Calculated properties

Within r2SCAN, CaCrO4·H2O (#61) is found to have a field gradient Vzz (Ca) of 1.57 ×10²¹ V/m², a field gradient's asymmetry (Ca) of 0.86, a quadrupole coupling size (Ca) of 1.55 MHz, a highest NQR line (Ca) of 0.306 MHz, a field gradient Vzz (Cr) of 1.87 ×10²¹ V/m² and a field gradient's asymmetry (Cr) of 0.57. FeO8P2Tl (#12) was studied in r²SCAN+U, where its field gradient Vzz (Tl) equals -29.7 ×10²¹ V/m², its field gradient's asymmetry (Tl) equals 0.68, its field gradient Vzz (Fe) equals -8.05 ×10²¹ V/m², its field gradient's asymmetry (Fe) equals 0.04, its field gradient Vzz (P) equals -1.08 ×10²¹ V/m² and its field gradient's asymmetry (P) equals 0.24. Within r2SCAN, Lu3Be2Si4 (C2/m) is found to have a field gradient Vzz (Be) of -0.07 ×10²¹ V/m², a field gradient's asymmetry (Be) of 0.90, a quadrupole coupling size (Be) of 0.091 MHz and a highest NQR line (Be) of 0.051 MHz. Within r2SCAN, Ta2NiSi (Amm2) is found to have a field gradient Vzz (Ni) of 1.48 ×10²¹ V/m², a field gradient's asymmetry (Ni) of 0.05, a quadrupole coupling size (Ni) of 5.79 MHz, a highest NQR line (Ni) of 2.90 MHz, a field gradient Vzz (Si) of 1.19 ×10²¹ V/m² and a field gradient's asymmetry (Si) of 0.57. Within r²SCAN+U, CsCu3Zn2V2O10Cl (C2) is found to have a field gradient Vzz (Cs) of 0.86 ×10²¹ V/m², a field gradient's asymmetry (Cs) of 0.57, a quadrupole coupling size (Cs) of 0.072 MHz, a highest NQR line (Cs) of 0.015 MHz, a field gradient Vzz (Zn) of -6.55 ×10²¹ V/m² and a field gradient's asymmetry (Zn) of 0.05. rutile F2Ni (#136) was studied in r²SCAN+U, where its field gradient Vzz (Ni) equals -0.97 ×10²¹ V/m², its field gradient's asymmetry (Ni) equals 0.02, its quadrupole coupling size (Ni) equals 3.82 MHz, its highest NQR line (Ni) equals 1.91 MHz, its field gradient Vzz (F) equals -9.45 ×10²¹ V/m² and its field gradient's asymmetry (F) equals 0.40. CdF6InLi (#102) was studied in r2SCAN, where its field gradient Vzz (Li) equals -0.037 ×10²¹ V/m², its field gradient's asymmetry (Li) equals 0.17, its quadrupole coupling size (Li) equals 0.036 MHz, its highest NQR line (Li) equals 0.018 MHz, its field gradient Vzz (Cd) equals 5.31 ×10²¹ V/m² and its field gradient's asymmetry (Cd) equals 0.00. Al2Cl6OSn (#14) was studied in r²SCAN+rVV10, where its field gradient Vzz (Sn) equals -12.0 ×10²¹ V/m², its field gradient's asymmetry (Sn) equals 0.46, its field gradient Vzz (O) equals -4.65 ×10²¹ V/m², its field gradient's asymmetry (O) equals 0.01, its quadrupole coupling size (O) equals 2.88 MHz and its highest NQR line (O) equals 0.864 MHz. B4Mn3O12Y (#146) was studied in r²SCAN+U, where its field gradient Vzz (Y) equals -4.45 ×10²¹ V/m², its field gradient's asymmetry (Y) equals 0.00, its field gradient Vzz (Mn) equals -4.90 ×10²¹ V/m², its field gradient's asymmetry (Mn) equals 0.70, its quadrupole coupling size (Mn) equals 39.1 MHz and its highest NQR line (Mn) equals 10.9 MHz. Within r²SCAN+rVV10, AsBa6I3Rh2 (#12) is found to have a field gradient Vzz (Rh) of -0.89 ×10²¹ V/m², a field gradient's asymmetry (Rh) of 0.05, a field gradient Vzz (As) of 4.06 ×10²¹ V/m², a field gradient's asymmetry (As) of 0.04, a quadrupole coupling size (As) of 30.6 MHz and a highest NQR line (As) of 15.3 MHz. Within r2SCAN, K2Li4O6U (#164) is found to have a field gradient Vzz (K) of -0.47 ×10²¹ V/m², a field gradient's asymmetry (K) of 0.00, a quadrupole coupling size (K) of 0.685 MHz, a highest NQR line (K) of 0.343 MHz, a field gradient Vzz (U) of 29.2 ×10²¹ V/m² and a field gradient's asymmetry (U) of 0.00. MnBrCl (C2/m) was studied in r²SCAN+U+rVV10, where its field gradient Vzz (Mn) equals 0.56 ×10²¹ V/m², its field gradient's asymmetry (Mn) equals 0.07, its quadrupole coupling size (Mn) equals 4.49 MHz, its highest NQR line (Mn) equals 1.35 MHz, its field gradient Vzz (Br) equals -1.90 ×10²¹ V/m² and its field gradient's asymmetry (Br) equals 0.60.